First-principles data

the sodium plutonium fluoride Na3Pu2F8 (No. 65) was studied in r2SCAN+U, where its mean Bader basin volume (Na) equals 8.0 Å³, its mean Bader basin volume (Pu) equals 19.7 Å³ and its mean Bader basin volume (F) equals 14.8 Å³. K4Mg3MnF12 (Im-3m) was studied in r2SCAN+U, where its mean Bader basin volume (K) equals 17.4 Å³, its mean Bader basin volume (Mg) equals 4.5 Å³, its mean Bader basin volume (Mn) equals 9.3 Å³ and its mean Bader basin volume (F) equals 14.2 Å³. Within r²SCAN, VRh6Zn intermetallic (No. 123) is found to have a mean Bader basin volume (V) of 8.9 Å³, a mean Bader basin volume (Rh) of 14.8 Å³ and a mean Bader basin volume (Zn) of 10.6 Å³. SrCaPd5Ge2 (P4/mmm) was studied in r²SCAN, where its mean Bader basin volume (Sr) equals 15.7 Å³, its mean Bader basin volume (Ca) equals 13.7 Å³, its mean Bader basin volume (Pd) equals 20.7 Å³ and its mean Bader basin volume (Ge) equals 17.9 Å³. Within r²SCAN, Ga3O3N (No. 6) is found to have a mean Bader basin volume (Ga) of 9.1 Å³, a mean Bader basin volume (O) of 14.6 Å³ and a mean Bader basin volume (N) of 17.9 Å³. SnMgTeO6 (No. 163) was studied in r²SCAN, where its mean Bader basin volume (Mg) equals 4.4 Å³, its mean Bader basin volume (Sn) equals 10.1 Å³, its mean Bader basin volume (Te) equals 8.3 Å³ and its mean Bader basin volume (O) equals 12.8 Å³. the silver titanium fluoride AgTiF5 (No. 71) was studied in r²SCAN, where its mean Bader basin volume (Ag) equals 20.2 Å³, its mean Bader basin volume (Ti) equals 6.6 Å³ and its mean Bader basin volume (F) equals 15.7 Å³. Within r²SCAN, Zr3Pd2Zn intermetallic (No. 99) is found to have a mean Bader basin volume (Zr) of 16.9 Å³, a mean Bader basin volume (Pd) of 21.8 Å³ and a mean Bader basin volume (Zn) of 15.8 Å³. Within r²SCAN, Zr2Rh5Ge (Pbam) is found to have a mean Bader basin volume (Zr) of 11.8 Å³, a mean Bader basin volume (Rh) of 16.9 Å³ and a mean Bader basin volume (Ge) of 13.9 Å³. Within r²SCAN, Ba6Ca2Ru3TaO18 (P3m1) is found to have a mean Bader basin volume (Ba) of 23.5 Å³, a mean Bader basin volume (Ca) of 10.6 Å³, a mean Bader basin volume (Ru) of 9.6 Å³, a mean Bader basin volume (Ta) of 8.9 Å³ and a mean Bader basin volume (O) of 13.8 Å³. C14H11F6N2OP (No. 2) was studied in r2SCAN+rVV10, where its mean Bader basin volume (C) equals 10.1 Å³, its mean Bader basin volume (H) equals 5.5 Å³, its mean Bader basin volume (P) equals 2.1 Å³, its mean Bader basin volume (O) equals 18.0 Å³, its mean Bader basin volume (N) equals 12.4 Å³ and its mean Bader basin volume (F) equals 14.6 Å³. Within r²SCAN, TaVCoPt (Pmmm) is found to have a mean Bader basin volume (Ta) of 13.8 Å³, a mean Bader basin volume (V) of 10.1 Å³, a mean Bader basin volume (Co) of 12.8 Å³ and a mean Bader basin volume (Pt) of 20.1 Å³. Within r²SCAN, Sc2MgCo2 intermetallic (No. 71) is found to have a mean Bader basin volume (Sc) of 12.3 Å³, a mean Bader basin volume (Mg) of 6.9 Å³ and a mean Bader basin volume (Co) of 26.7 Å³. MgNi4O9 (No. 13) was studied in r2SCAN+U, where its mean Bader basin volume (Mg) equals 5.1 Å³, its mean Bader basin volume (Ni) equals 10.0 Å³ and its mean Bader basin volume (O) equals 13.7 Å³. Within r2SCAN+rVV10, MnZrSe4 (C2/m) is found to have a mean Bader basin volume (Mn) of 10.6 Å³, a mean Bader basin volume (Zr) of 13.1 Å³ and a mean Bader basin volume (Se) of 29.3 Å³. Within r²SCAN, MnRh6Ga intermetallic (No. 123) is found to have a mean Bader basin volume (Mn) of 9.8 Å³, a mean Bader basin volume (Rh) of 14.9 Å³ and a mean Bader basin volume (Ga) of 10.7 Å³. the titanium zinc carbide Ti3ZnC (No. 63) was studied in r²SCAN, where its mean Bader basin volume (Ti) equals 11.4 Å³, its mean Bader basin volume (Zn) equals 22.1 Å³ and its mean Bader basin volume (C) equals 13.8 Å³. C13H13BrCuN2O2 (No. 2) was studied in r2SCAN+rVV10, where its mean Bader basin volume (N) equals 11.7 Å³, its mean Bader basin volume (H) equals 6.0 Å³, its mean Bader basin volume (Cu) equals 12.2 Å³, its mean Bader basin volume (C) equals 9.7 Å³, its mean Bader basin volume (O) equals 15.4 Å³ and its mean Bader basin volume (Br) equals 39.8 Å³. C12H23PSe (No. 2) was studied in r2SCAN+rVV10, where its mean Bader basin volume (C) equals 8.7 Å³, its mean Bader basin volume (H) equals 6.4 Å³, its mean Bader basin volume (P) equals 9.3 Å³ and its mean Bader basin volume (Se) equals 38.7 Å³. the calcium scandium hafnium arsenide Ca3ScHf2As6 (No. 12) was studied in r²SCAN, where its mean Bader basin volume (Ca) equals 13.7 Å³, its mean Bader basin volume (Sc) equals 11.3 Å³, its mean Bader basin volume (Hf) equals 14.3 Å³ and its mean Bader basin volume (As) equals 32.4 Å³. Within r2SCAN+rVV10, Ca(OH)Cl·4H2O (No. 2) is found to have a mean Bader basin volume (Ca) of 11.8 Å³, a mean Bader basin volume (O) of 15.6 Å³, a mean Bader basin volume (H) of 2.0 Å³ and a mean Bader basin volume (Cl) of 33.8 Å³. Within r²SCAN, the copper selenide Cu3Se2 (No. 160) is found to have a mean Bader basin volume (Cu) of 13.7 Å³ and a mean Bader basin volume (Se) of 24.2 Å³. Within r²SCAN, URh2Ge2 (I4/mmm) is found to have a mean Bader basin volume (U) of 21.1 Å³, a mean Bader basin volume (Rh) of 17.9 Å³ and a mean Bader basin volume (Ge) of 15.8 Å³. the potassium calcium rhodium chloride KCaRhCl6 (No. 163) was studied in r2SCAN+rVV10, where its mean Bader basin volume (K) equals 21.3 Å³, its mean Bader basin volume (Ca) equals 13.2 Å³, its mean Bader basin volume (Rh) equals 13.3 Å³ and its mean Bader basin volume (Cl) equals 32.5 Å³. Within r²SCAN, the lanthanum manganese platinum germanide La2MnPt3Ge4 (No. 115) is found to have a mean Bader basin volume (La) of 21.3 Å³, a mean Bader basin volume (Mn) of 14.0 Å³, a mean Bader basin volume (Pt) of 23.6 Å³ and a mean Bader basin volume (Ge) of 17.1 Å³. Within r2SCAN+rVV10, the rubidium silver chloride Rb4AgCl6 (No. 128) is found to have a mean Bader basin volume (Rb) of 26.7 Å³, a mean Bader basin volume (Ag) of 17.3 Å³ and a mean Bader basin volume (Cl) of 33.4 Å³. Within r²SCAN, Ca2MgGa3Al4 intermetallic (No. 115) is found to have a mean Bader basin volume (Ca) of 15.0 Å³, a mean Bader basin volume (Mg) of 7.0 Å³, a mean Bader basin volume (Ga) of 31.6 Å³ and a mean Bader basin volume (Al) of 18.6 Å³. Within r2SCAN+rVV10, C12H12F12 (P-1) is found to have a mean Bader basin volume (C) of 6.0 Å³, a mean Bader basin volume (H) of 6.1 Å³ and a mean Bader basin volume (F) of 14.6 Å³. Sc8CS3 (R-3m) was studied in r²SCAN, where its mean Bader basin volume (Sc) equals 16.7 Å³, its mean Bader basin volume (C) equals 29.7 Å³ and its mean Bader basin volume (S) equals 25.7 Å³. Within r²SCAN, Sr2GaSn2 intermetallic (No. 12) is found to have a mean Bader basin volume (Sr) of 21.8 Å³, a mean Bader basin volume (Ga) of 26.0 Å³ and a mean Bader basin volume (Sn) of 41.1 Å³. SrPdZn2Ga intermetallic (No. 44) was studied in r²SCAN, where its mean Bader basin volume (Sr) equals 19.0 Å³, its mean Bader basin volume (Pd) equals 23.4 Å³, its mean Bader basin volume (Zn) equals 18.7 Å³ and its mean Bader basin volume (Ga) equals 20.5 Å³. chalcopyrite InAgTe2 was studied in r2SCAN+rVV10, where its mean Bader basin volume (Ag) equals 25.5 Å³, its mean Bader basin volume (In) equals 24.8 Å³ and its mean Bader basin volume (Te) equals 41.8 Å³.